DFT results

With PBE, we obtain for LuGaO3 in P63/mmc, No. 194 a cell volume of 123.8 Å³ and a number of atoms in the cell of 10. With PBEsol, we obtain for LuSc5N6 in P-3m1 a conventional cell volume of 137.3 Å³ and a number of atoms in the cell of 12. Calculations on LaBiRu2O6 in P4/mmm with PBEsol yield a volume of the conventional unit cell (10 atoms) of 121.3 Å³ and a volume per atom of 12.13 Å³. With r2SCAN+rVV10, we obtain for Tl2PdICl3 in Amm2, No. 38 a unit-cell volume of 440.6 Å³ and a number of formula units Z of 2. With r2SCAN+rVV10, we obtain for BaCd4Al12Se9S12 in Cm, No. 8 a unit-cell volume (Z = 2) of 1826 Å³ and a volume per atom of 24.03 Å³. With r2SCAN, we obtain for Pt2IrTeSe5 in Cm, No. 8 a unit-cell volume (18 atoms) of 390.1 Å³. With PBEsol, we obtain for wurtzite ZnS in P63mc, No. 186 a unit cell volume of 77.08 Å³ and a number of atoms in the cell of 4. Calculations on GaScO3 in R3m with SevenNet-0 (machine-learned potential) yield a volume of the conventional unit cell (hexagonal axes, 15 atoms) of 179.1 Å³.